Computed values

La₂MgS₄ in Pnma, No. 62 by r²SCAN+rVV10 -> isochoric heat capacity C_V at T = 50 K 46.9 J/(mol K), isochoric heat capacity C_V at T = 100 K 100.8 J/(mol K), isochoric heat capacity C_V at T = 200 K 147.0 J/(mol K), isochoric heat capacity C_V at T = 298 K 161.0 J/(mol K), isochoric heat capacity C_V at T = 600 K 170.8 J/(mol K), isochoric heat capacity C_V at T = 1000 K 173.6 J/(mol K)
NbCoAl₅ in P4/mmm, No. 123 by PBEsol+DMFT -> Sommerfeld coefficient γ 9.989 mJ/(mol K²)
SrCu₂Ga₅ in Immm, No. 71 by r2SCAN meta-GGA -> energy above the ground-state hull 43 meV/atom, cohesive energy of the solid 3.27 eV atom⁻¹, DOS(E_F) 0.27 per eV per atom, bare electronic specific heat coefficient γ 5.20 mJ/(mol K²), ρ_calc 6.58 g/cm³
Pd4AuZn3 in P4/mmm by r2SCAN meta-GGA -> energy above the ground-state hull 5 meV/atom, cohesive energy of the solid 3.53 eV atom⁻¹, DOS(E_F) 0.25 per eV per atom, bare electronic specific heat coefficient γ 4.64 mJ/(mol K²), ρ_calc 11.67 g/cm³, ΔH_f (incl. SOC) -0.499 eV atom⁻¹
Ba2Pt2Zn in Immm by r2SCAN meta-GGA -> energy above the ground-state hull 62 meV/atom, cohesive energy of the solid 4.12 eV atom⁻¹, DOS(E_F) 0.59 per eV per atom, bare electronic specific heat coefficient γ 7.00 mJ/(mol K²), ρ_calc 9.32 g/cm³, ΔH_f (incl. SOC) -0.706 eV atom⁻¹
LaAlIrO₆ in P3̄1c, No. 163 by r2SCAN meta-GGA -> phonon entropy at 50 K 14.4 J/(mol K), phonon entropy at 100 K 45.9 J/(mol K), phonon entropy at 200 K 111.6 J/(mol K), phonon entropy at 298 K 170.1 J/(mol K), phonon entropy at 600 K 302.4 J/(mol K), phonon entropy at 1000 K 411.3 J/(mol K)
TiCoNi2Sb4 in P-3m1 by PET-OMat, harmonic, on a structure that the potential relaxed and DFT didn't -> MLIP ratio of the top to the bottom of the first phonon gap (1 if gapless) 1.05, zero-point vibrational energy (ZPVE) from a machine-learning interatomic potential 28.8 meV/atom, vibrational entropy at 298 K from a machine-learning potential 279.2 J/(mol K)
Heusler Ni₂MnSn by r2SCAN meta-GGA -> isochoric heat capacity C_V at T = 50 K 29.6 J/(mol K), isochoric heat capacity C_V at T = 100 K 66.0 J/(mol K), isochoric heat capacity C_V at T = 200 K 89.2 J/(mol K), isochoric heat capacity C_V at T = 298 K 94.8 J/(mol K), isochoric heat capacity C_V at T = 600 K 98.4 J/(mol K), isochoric heat capacity C_V at T = 1000 K 99.2 J/(mol K)
Ag₅Ga₂ in C2/c, No. 15 by r2SCAN meta-GGA -> energy above the ground-state hull 24 meV/atom, cohesive energy of the solid 2.85 eV atom⁻¹, DOS(E_F) 0.26 per eV per atom, bare electronic specific heat coefficient γ 4.34 mJ/(mol K²), ρ_calc 9.52 g/cm³
Pd4AuSn in C2/m, (100) surface, 4.2 Å film by PBEsol+DMFT -> Sommerfeld coefficient γ 13.326 mJ/(mol K²)
InNiSb(110) surface in F4̄3m, No. 216, 4.4 Å thick film by PBEsol+DMFT -> Sommerfeld coefficient γ 5.061 mJ/(mol K²)
PdPt2Cu in R-3m by r2SCAN meta-GGA -> energy above the ground-state hull 9 meV/atom, cohesive energy of the solid 4.95 eV atom⁻¹, DOS(E_F) 0.98 per eV per atom, bare electronic specific heat coefficient γ 9.20 mJ/(mol K²), ρ_calc 16.18 g/cm³, ΔH_f (incl. SOC) -0.110 eV atom⁻¹
Rh6Ga5Si in Immm by r2SCAN meta-GGA -> energy above the ground-state hull 42 meV/atom, cohesive energy of the solid 5.00 eV atom⁻¹, DOS(E_F) 0.32 per eV per atom, bare electronic specific heat coefficient γ 9.1 mJ/(mol K²), ρ_calc 10.24 g/cm³
Pd₁₀AlGaAs₂ in I4/mmm, No. 139 by PBEsol+DMFT -> Sommerfeld coefficient γ 4.51 mJ/(mol K²)
Hf₅Al₁₁ in P4mm, No. 99 by r2SCAN meta-GGA -> energy above the ground-state hull 73 meV/atom, cohesive energy of the solid 4.88 eV atom⁻¹, DOS(E_F) 0.32 per eV per atom, bare electronic specific heat coefficient γ 12.0 mJ/(mol K²), ρ_calc 7.13 g/cm³, ΔH_f (incl. SOC) -0.420 eV atom⁻¹
Ba3Mn2S6 in I4/mmm by r²SCAN+rVV10 -> isochoric heat capacity C_V at T = 50 K 88 J/(mol K), isochoric heat capacity C_V at T = 100 K 179 J/(mol K), isochoric heat capacity C_V at T = 200 K 242 J/(mol K), isochoric heat capacity C_V at T = 298 K 258 J/(mol K), isochoric heat capacity C_V at T = 600 K 271 J/(mol K), isochoric heat capacity C_V at T = 1000 K 273 J/(mol K)
CdPd₅Zn₂ in P4/mmm, No. 123 by PBEsol+DMFT -> Sommerfeld coefficient γ 6.088 mJ/(mol K²)
Y₈As₃PTe₄ in R3̄m, No. 166 by r²SCAN+rVV10 -> energy above the ground-state hull 14 meV/atom, cohesive energy of the solid 5.38 eV atom⁻¹, DOS(E_F) 0.40 per eV per atom, bare electronic specific heat coefficient γ 15.0 mJ/(mol K²), ρ_calc 5.81 g/cm³, ΔH_f (incl. SOC) -1.781 eV atom⁻¹
Sr7Sn(BO3)6 in R-3 by r2SCAN meta-GGA -> phonon entropy at 50 K 54 J/(mol K), phonon entropy at 100 K 186 J/(mol K), phonon entropy at 200 K 435 J/(mol K), phonon entropy at 298 K 634 J/(mol K), phonon entropy at 600 K 1069 J/(mol K), phonon entropy at 1000 K 1440 J/(mol K)
PrFe₂Si₂ in I4/mmm, No. 139 by PBEsol+DMFT -> Sommerfeld coefficient γ 10.315 mJ/(mol K²)
Ba₂Ca₃Al₅Sn in P6̄m2, No. 187 by r2SCAN meta-GGA -> energy above the ground-state hull 25 meV/atom, cohesive energy of the solid 3.31 eV atom⁻¹, DOS(E_F) 0.26 per eV per atom, bare electronic specific heat coefficient γ 6.8 mJ/(mol K²), ρ_calc 3.49 g/cm³, ΔH_f (incl. SOC) -0.447 eV atom⁻¹
Ta2RuPt in Cmmm by PBEsol+DMFT -> Sommerfeld coefficient γ 4.936 mJ/(mol K²)
Gd7LuO12 in I212121 by r2SCAN meta-GGA -> isochoric heat capacity C_V at T = 50 K 78 J/(mol K), isochoric heat capacity C_V at T = 100 K 192 J/(mol K), isochoric heat capacity C_V at T = 200 K 346 J/(mol K), isochoric heat capacity C_V at T = 298 K 414 J/(mol K), isochoric heat capacity C_V at T = 600 K 474 J/(mol K), isochoric heat capacity C_V at T = 1000 K 490 J/(mol K)
scheelite-type ScVO4 in I41/a by PET-OMAD-S (machine-learned potential) -> orientation-averaged linear thermal expansion coefficient α_L(300 K) 6.935 ×10⁻⁶ K⁻¹, thermodynamic Grüneisen parameter γ_th at 300 K 1.160, C_P(T = 300 K) 111.54 J/(mol K), entropy at 298.15 K 103.50 J/(mol K) [experimental value: ScVO4 (zircon, I41/amd): linear thermal expansion coefficient 4.05 10⁻⁶/K (along a, 293 to 1473 K, high-temperature XRD)]
Ca2MgCo2 in Immm by PBEsol+DMFT -> Sommerfeld coefficient γ 41.570 mJ/(mol K²)
TiPdSi in F4̄3m, No. 216 by GGA-PBEsol -> wavenumber of the lowest-lying optical phonon at the Brillouin zone centre (negative if imaginary) 265.4 cm^-1, orientation-averaged linear thermal expansion coefficient α_L(300 K) 7.101 ×10⁻⁶ K⁻¹, thermodynamic Grüneisen parameter γ_th at 300 K 1.510, C_P(T = 300 K) 67.41 J/(mol K), entropy at 298.15 K 75.84 J/(mol K)
Au₇GeBi₂ in P4̄m2, No. 115 by r2SCAN meta-GGA -> energy above the ground-state hull 105 meV/atom, cohesive energy of the solid 3.14 eV atom⁻¹, DOS(E_F) 0.39 per eV per atom, bare electronic specific heat coefficient γ 9.1 mJ/(mol K²), ρ_calc 14.78 g/cm³, ΔH_f (incl. SOC) 0.113 eV atom⁻¹
Sr2Pd3GeSb4 in P-4m2 by r2SCAN meta-GGA -> energy above the ground-state hull 76 meV/atom, cohesive energy of the solid 3.66 eV atom⁻¹, DOS(E_F) 0.34 per eV per atom, bare electronic specific heat coefficient γ 8.0 mJ/(mol K²), ρ_calc 7.21 g/cm³, ΔH_f (incl. SOC) -0.665 eV atom⁻¹
ZrRhAl₅ in P4/mmm, No. 123 by PBEsol+DMFT -> Sommerfeld coefficient γ 5.376 mJ/(mol K²)
GaC₃N₅ in Pmmn, No. 59 by PET-MAD, harmonic, on a structure that the potential relaxed and DFT didn't -> MLIP ratio of the top to the bottom of the first phonon gap (1 if gapless) 1.06, zero-point vibrational energy (ZPVE) from a machine-learning interatomic potential 135.0 meV/atom, vibrational entropy at 298 K from a machine-learning potential 99.9 J/(mol K)
Mo2MnFe5B2 in P4/mbm by r2SCAN meta-GGA -> energy above the ground-state hull 224 meV/atom, cohesive energy of the solid 5.05 eV atom⁻¹, DOS(E_F) 0.73 per eV per atom, bare electronic specific heat coefficient γ 17.2 mJ/(mol K²), ρ_calc 8.40 g/cm³
CuNi₄InSe₈ in F4̄3m, No. 216 by r2SCAN meta-GGA -> energy above the ground-state hull 51 meV/atom, cohesive energy of the solid 3.59 eV atom⁻¹, DOS(E_F) 0.36 per eV per atom, bare electronic specific heat coefficient γ 11.8 mJ/(mol K²), ρ_calc 6.23 g/cm³